DFT results

BaGa₂Mg₂N₄ [P4/m] was studied in r2SCAN+rVV10, where its formation enthalpy equals -0.86 eV per atom.

Within r2SCAN, Li4Ge3SiO10 [P1] is found to have an O 2p orbital occupancy per atom of 5.1 and a centroid of the occupied O 2p PDOS (E_VBM = 0) of -2.03 eV.

Within mBEEF, Ag at the Mg position (site 1 of 2) in Au₄HfMg₃ [P4/mmm] (1 out of 12) is found to have an electronic density of states near the Fermi level (within about 0.4 eV) of 0.439 states/eV per atom.

Within r2SCAN, AlGaPtRh [P4mm] is found to have an interband imaginary permittivity ε″ at 3 eV of 9.7 and an interband imaginary permittivity ε″ at 5 eV of 6.4.

Within HSE06, Ir at the In position in a-InGaZnO₄ (remark: this method failed its lab check; a learned potential made the glass) is found to have a standard deviation over sites of the +2/+1 transition level above the valence band edge of 0.26 eV and a standard deviation over sites of the +1/0 transition level above the valence band edge of 0.32 eV.

Ba₂O₉V₃ [P2₁] was studied in OFR2 (remark: doubtful: it includes the strain energy of another functional's geometry), where its formation enthalpy equals -2.83 eV per atom.

Hf₂N₂O [P1] was studied in r2SCAN, where its effective electron mass at 21° to the [110] direction equals 0.62 m₀, its effective electron mass at 6° to the [11̄1] direction equals 0.68 m₀ and its effective electron mass at 15° to the [011] direction equals 0.74 m₀.

TbAu2Si2 [I4/mmm] was studied in r2SCAN, where its rigidity modulus equals 50.4 GPa, its Young's modulus equals 134 GPa, its Poisson's ratio σ equals 0.33, its calculated density equals 11 g/cc, its bulk modulus B equals 127 GPa and its universal anisotropy index A^U equals 0.58.

BiRh₂Y₆ [Immm] was studied in r2SCAN, where its yttrium 4d density of states at the Fermi energy per eV per yttrium atom equals 0.80, its rhodium 4d density of states at the Fermi energy per eV per rhodium atom equals 0.24, its bismuth 6s density of states at the Fermi energy per eV per bismuth atom equals 0.038 and its bismuth 6p density of states at the Fermi energy per eV per bismuth atom equals 0.12.

C₄H₅ErN₂O₇S [P2₁/c] was studied in r2SCAN+rVV10 (remark: 4f levels left out), where its area-normalized exfoliation energy equals 56.0 meV/Å^2, its energy per atom required to isolate a layer from the bulk equals 53 meV atom⁻¹, its exfoliation energy without layer relaxation equals 69.3 meV/Å^2, its monolayer ionization energy equals 4.49 eV and its monolayer thickness excluding van der Waals radii equals 12.67 Å.

Within r2SCAN, CrFe₅Mn₂ [I4/mmm] is found to have a L* of 79, a CIELAB a* of 4, a yellowness (b*) of 3 and a metric chroma C*_ab of 5.

Ag2HgSiTeS3 [Cm] was studied in r2SCAN+rVV10, where its rate of change of the band gap with pressure equals 39.9 meV/GPa, its calculated V(dE_g/dV) equals -1.99 eV, its calculated rate of change of the minimum vertical gap with the natural logarithm of volume equals -1.31 eV and its bulk modulus B equals 50.0 GPa.

N₃PTi [C2/c] was studied in r2SCAN (remark: has imaginary modes), where its softest phonon mode frequency (negative if unstable) equals -74 cm-1, its highest lattice vibrational frequency equals 1096 cm-1 and its ω_LO,max at Γ equals 1075 cm-1.

AuInO2 [R-3m] was studied in HSE06+SOC, where its a-axis Seebeck coefficient α_a (undoped, T = 600 K) equals 16 μV/K, its a-axis Seebeck coefficient α_a (undoped, T = 900 K) equals 7 μV/K, its undoped c-axis Seebeck coefficient at 600 K equals -685 μV/K and its undoped c-axis Seebeck coefficient at 900 K equals -500 μV/K.

Within r2SCAN+rVV10 with HSE06 band edges, the Hf₃Si₂ (110)/BaZnF₄ (010) interface (remark: this method failed a lab check: a barrier's change between two metals on one substrate) is found to have an n-type Schottky barrier of 0.882 eV and a p-type Schottky barrier of 6.28 eV.

Ca6Au3N [P21/c] was studied in r2SCAN, where its V_zz(N) equals 0.86 ×10²¹ V/m², its EFG asymmetry parameter η at the N site equals 0.59, its magnitude of e²qQ/h at the N site equals 0.425 MHz and its highest ν_NQR(N) equals 0.381 MHz.

Within r2SCAN, AuNiPb₂ [P3̄m1] (biaxial ε_∥ = -3.6%, (101̄0) plane) (remark: without LO-TO splitting) is found to have a highest Γ-point phonon frequency of 234 cm-1.

Br₆LaLi₂Na [R3] was studied in r2SCAN+rVV10, where its avg. Bader charge (Na) equals 0.88 e, its avg. Bader charge (Li) equals 0.91 e, its avg. Bader charge (La) equals 2.03 e and its avg. Bader charge (Br) equals -0.79 e.

Y2ScGaN4 [Fmmm] was studied in HSE06, where its E − E(Pmm2 ordering) equals 5.725 meV atom⁻¹.

BaMn2O4(O2)2 [Fddd] was studied in r2SCAN, where its V_zz(Ba) equals 17.3 ×10²¹ V/m², its EFG asymmetry parameter η at the Ba site equals 0.97, its magnitude of e²qQ/h at the Ba site equals 98.9 MHz, its highest ν_NQR(Ba) equals 56.7 MHz, its V_zz(Mn) equals 9.42 ×10²¹ V/m² and its EFG asymmetry parameter η at the Mn site equals 0.17.

Within r2SCAN, ErTl3 [Pm-3m] is found to have a C11 of 71.3 GPa, a C12 of 48.1 GPa and a C44 of 20.6 GPa.

CoFe₂Ga [F4̄3m] was studied in r2SCAN+DMFT at 600 K with a fixed double counting, paramagnetic, where its E_g (DMFT, paramagnetic) equals 0.0 eV, its maximum instantaneous local moment along a single axis (DMFT) equals 2.69 μB and its maximum single-axis long-lived local moment of the paramagnetic phase from DMFT equals 2.43 μB.

CoITe [Pmmn] (under uniaxial strain of +2.4% in the [100] direction) was studied in PBEsol+DMFT, where its calculated E_g equals 0.00 eV.

Within r2SCAN, a-Si-Y-Al-O (cation ratio Si:Y:Al = 66:19:15) (remark: a learned potential made the glass) is found to have a calculated bandgap energy with band tails included of 4.755 eV.